Ca2LaAg2Ge2 in R-3m was studied in PET-OMat-S (machine-learned potential), where its unit cell volume (hexagonal axes, 21 atoms) equals 523.8 Å³.
Within PET-OMat-S (machine-learned potential), SrCaMgAl7 in P-4m2 is found to have a unit cell volume (Z = 2) of 448.5 Å³ and a volume per atom of 22.43 Å³.
Ti4NO in P2/m was studied in DFT-PBEsol, where its unit cell volume (6 atoms) equals 71.89 Å³ and its volume per atom equals 11.98 Å³.
Within PET-OMAD-S (machine-learned potential), Ag12In3Sn in Im-3m is found to have a unit cell volume (Z = 2) of 572.8 Å³.
KLiZnTe2 in Cm was studied in vdW-DF-C09, where its unit cell volume (10 atoms) equals 288.5 Å³.
Within r²SCAN+rVV10, TlI2 in P-3m1 is found to have a unit cell volume of 115.9 Å³ and a number of atoms in the cell of 3.
Within DFT-PBEsol, Ga3Al2N4Sb in Cm is found to have a unit cell volume of 265.5 Å³, a number of atoms in the cell of 20 and a volume per atom of 13.28 Å³.
Within r²SCAN+rVV10, In3Se2S in Pnnm is found to have a unit cell volume (Z = 4) of 608.9 Å³ and a volume per atom of 25.37 Å³.
Within MACE-MPA-0 (machine-learned potential), Ba3CaP4As4 in Cm (remark: doubtful: it relaxed to a cell whose proportions differ from the given one's by over 8%) is found to have a unit cell volume of 645.0 Å³, a number of formula units Z of 2 and a volume per atom of 26.88 Å³.
RhAlCu2 in Pmm2 was studied in PET-OMAD-S (machine-learned potential), where its unit cell volume (Z = 2) equals 101.6 Å³.
Hf3S3Se2Te in P3m1 was studied in rVV10, where its unit cell volume (9 atoms) equals 225.1 Å³ and its volume per atom equals 25.01 Å³.
Within rev-vdW-DF2, In2PI in P-6m2 is found to have a unit cell volume (8 atoms) of 305.1 Å³ and a volume per atom of 38.14 Å³.
Within WC, RhCuTe4 in P2/m is found to have a unit cell volume of 144.3 Å³ and a number of formula units Z of 1.
Ba2CdAs2 in Ibam was studied in hybrid DFT (HSE06), where its unit cell volume equals 655.5 Å³ and its number of atoms in the cell equals 20.
BaMnNiP2 in I-4m2 was studied in PET-OMAD-S (machine-learned potential), where its unit cell volume equals 177.3 Å³ and its number of atoms in the cell equals 10.
CuZnHgBSe4 in I-4 was studied in DFT (r2SCAN), where its unit cell volume equals 334.9 Å³ and its number of formula units Z equals 2.